LaIr$_2$PdAl$_4$ (#166) | r2SCAN | ⟨V$_{Bader}$⟩(La) 24.7 Å^3 | ⟨V$_{Bader}$⟩(Ir) 31.6 Å^3 | ⟨V$_{Bader}$⟩(Pd) 18.6 Å^3 | ⟨V$_{Bader}$⟩(Al) 8.7 Å^3
Rb2KNbOF5 (I4mm) | r2SCAN | μ_0M_s 0.062 T